Simulation summary

## Bi2 O5 Ru1 (space group P2_1/c)
r2SCAN results
cell volume (32 atoms): 471.4 Å³

## lutetium nickel borocarbide (space group I4/mmm)
r2SCAN results
cell volume (Z = 2): 125.2 Å³

## Lu1 Nb2 Sc1 Si2 (space group P2_1/m)
PBEsol results
cell volume (12 atoms): 222.9 Å³

## scheelite hafnium germanate
vdW-DF-cx results
cell volume (Z = 4): 247.4 Å³

## As5 B2 In3 (space group Imm2)
HSEsol results
cell volume (Z = 2): 419.6 Å³

## lead palladium oxide (space group Imma)
PBE results
cell volume: 253.0 Å³
number of formula units Z: 4

## PbFCl-type NdSeF
r2SCAN results
cell volume: 116.9 Å³
number of formula units Z: 2
volume per atom: 19.48 Å³

## Te1 V3 (space group Pm-3n)
r²SCAN+rVV10 results
cell volume: 115.4 Å³
number of atoms in the cell: 8
volume per atom: 14.43 Å³

## Hf3AlC2 MAX phase
PBEsol results
cell volume: 179.7 Å³
number of atoms in the cell: 12

## zinc blende mercury selenide
r²SCAN+SOC results
cell volume: 236.0 Å³
number of atoms in the cell: 8

## Pt3In2S2 (space group R-3m)
r²SCAN+D3(BJ) results
cell volume (hexagonal axes, Z = 3): 397.2 Å³
volume per atom: 18.91 Å³

## La1 Lu2 O6 Y1 (space group Pm)
SevenNet-l3i5 (machine-learned potential) results
cell volume: 140.6 Å³
number of atoms in the cell: 10

## Cr1 Nb1 O10 S2 (space group P4)
CHGNet 0.3.0 (machine-learned potential) results
cell volume (Z = 1): 165.4 Å³

## C6 Cr3 Pr4 (space group R-3m)
PBE results
cell volume (hexagonal axes): 602.5 Å³
number of formula units Z: 3

## B6 Mo1 V2 (space group P6/mmm)
PBEsol results
cell volume (Z = 1): 72.05 Å³

## C1 Co8 N1 (space group Fm-3m)
PBE results
cell volume: 414.1 Å³
number of atoms in the cell: 40
volume per atom: 10.35 Å³